Calculated properties

[optPBE-vdW] rhombohedral CsK₂Au₃Bi₂ (R-3m, rhombohedral): Debye temperature derived from elastic moduli = 115.9 K
[r²SCAN] tetragonal La₂TiAu₃Al₄ (P-4m2, tetragonal): magnitude of the Ti quadrupole coupling constant = 16.9 MHz, maximum titanium nuclear quadrupole resonance (NQR) frequency = 3.62 MHz
[r²SCAN] B2 RuGa (Pm-3m), (111) surface, ending in half a plane of Ru over Ga: mean in-plane tensile surface stress = 2.2 N/m
[GGA-PBEsol] VNb2C2 (R-3m): lowest zone-center optical phonon frequency (negative if imaginary) = 133.6 cm^-1, basal-plane ρ_e-ph at 300 K = 18.32 μΩ·cm, e-ph resistivity at 300 K (I ∥ c) = 15.46 μΩ·cm, electron-phonon coupling constant λ = 0.367, mean free path of electrons at 300 K = 7.972 nm
[r²SCAN] monoclinic SnGe₁₁ (Pm, monoclinic), neutral germanium monovacancy (site 4 of 11), supercell of 24 atoms: maximum host-atom displacement = 2.363 Å
[r²SCAN with HSE06's shift] a-SnO₂–In₂O₃–ZnO–Ga₂O₃ (53 mol% SnO₂, 13.9 mol% In₂O₃, 26.5 mol% ZnO, 6.6 mol% Ga₂O₃) (remark: a learned potential made the glass): n(633 nm) = 2.075
[r²SCAN] hexagonal LaRh₆Ge₃Sb (P-6m2, hexagonal): mean Bader effective charge Q_B of La = 1.59 e, mean Bader effective charge Q_B of Rh = -0.47 e, mean Bader effective charge Q_B of Ge = 0.20 e, mean Bader effective charge Q_B of Sb = 0.65 e
[GAM] MgCdZnTe₃, (010) surface slab, slab thickness of about 9 Å, surface indexed in the ordered cell: conduction band minimum below the vacuum level = 3.37 eV
[HSE] triclinic Li₂V₃O₆ (P1, triclinic): largest sphere-integrated V moment magnitude = 1.45 μ_B
[r²SCAN] trigonal BaScPd₂Ga₂ (P-3m1, trigonal): Ga-site V_zz = 9.80 ×10²¹ V/m², electric field gradient asymmetry η at the gallium nucleus = 0.00, magnitude of the Ga quadrupole coupling constant = 40.5 MHz, maximum gallium nuclear quadrupole resonance (NQR) frequency = 20.3 MHz
[r²SCAN+U] rhombohedral Bi₂CoAlO₆ (R3, rhombohedral): E above hull = 89 meV per atom, mass density = 9.01 g cm⁻³, formation enthalpy with spin-orbit coupling = -1.674 eV/atom
[r²SCAN] orthorhombic Mo₅Rh₆Pd (Immm, orthorhombic): ρ × λ (worst axis) = 21.2 ×10⁻¹⁶ Ω m²
[r²SCAN with HSE06 band edges] tetragonal Li₄UO₅ (I4/m, tetragonal), substitutional niobium impurity at the uranium site: full width at half maximum of the emission band at 300 K for electron capture at charge 0 = 0.72 eV
[HSE06+SOC] antifluorite K2PtCl6 (Fm-3m), electrons: absolute Seebeck coefficient S(T = 300 K) at doping level N = 1e+18 cm⁻³ = -528 μV/K, absolute Seebeck coefficient S(T = 300 K) at doping level N = 1e+19 cm⁻³ = -332 μV/K, absolute Seebeck coefficient S(T = 300 K) at doping level N = 1e+20 cm⁻³ = -150 μV/K, absolute Seebeck coefficient S(T = 300 K) at doping level N = 1e+21 cm⁻³ = -40 μV/K
[HSE] orthorhombic CsN₃O₄(0 1 0) surface (Pca2₁, orthorhombic), O termination above N, from the bulk band edges: conduction band minimum below the vacuum level = 3.21 eV
[HSE06 on a learned potential's paths] ottemannite Sn₂S₃ (Pnma, orthorhombic), Sᵢ migration, path: the easiest: migration barrier E_m = 0.51 eV